First-principles data

crystal & space group & theory & result \\
\hline
Cu2HgSiSeS3 & Cm & DFT (r2SCAN) & electron effective mass along a direction 9° from [100] 0.15 m0; me*[010] 0.18 m0; electron m* at 9° relative to the a–b plane normal 0.22 m0 \\
hexagonal lutetium scandate & P63/mmc & DFT (r2SCAN) & electron eff. mass (ab plane) 0.59 m0 \\
tetragonal SrDy2Al2O7 & I4/mmm & DFT (r2SCAN) & electron eff. mass (ab plane) 0.57 m0; effective mass of electrons along the crystallographic c axis 0.65 m0 \\
trigonal RbYVCl6 & P-31c & r²SCAN+U+rVV10 & electron eff. mass (ab plane) 4.3 m0; effective mass of electrons along the crystallographic c axis 30 m0 \\
trigonal NaBiMgCl6 & P-31c & r²SCAN+rVV10 & electron eff. mass (ab plane) 1.1 m0; effective mass of electrons along the crystallographic c axis 7.6 m0 \\
orthorhombic gallium tantalate & Pnc2 & DFT (r2SCAN) & electron effective mass along [100] 0.76 m0; effective mass of electrons along the crystallographic c axis 1.7 m0; me*[010] 4.7 m0 \\
BaMoF7 & P21/m & r²SCAN+U & effective mass of electrons at an angle of 18° to the crystallographic c axis 5.4 m0; me*[010] 10 m0; electron effective mass at 18° from the normal to the bc plane 19 m0 \\
Zr2(PO4)2(SO4) & Pc & DFT (r2SCAN) & electron m* at 16° relative to the a–b plane normal 8.9 m0; electron effective mass along a direction 16° from [100] 13 m0; me*[010] 20 m0 \\
monoclinic K2LaPuS4 & P2/m & r²SCAN+rVV10 & me*[010] 3.3 m0; electron effective mass at 7° from the normal to the bc plane 39 m0 \\
rhombohedral ThHfFe2H6 & R-3m & DFT (r2SCAN) & electron eff. mass (ab plane) 1.7 m0; effective mass of electrons along the crystallographic c axis 5.1 m0 \\
orthorhombic CaZrO3 & Pnma & DFT (r2SCAN) & me*[010] 0.82 m0; electron effective mass along [100] 1.0 m0; effective mass of electrons along the crystallographic c axis 1.3 m0 \\
CsGaCl3 & P-1 & r²SCAN+rVV10 & me* at 19° from b 0.87 m0; electron m* at 20° relative to the a–b plane normal 1.0 m0; electron effective mass at 4° from the normal to the bc plane 6.3 m0 \\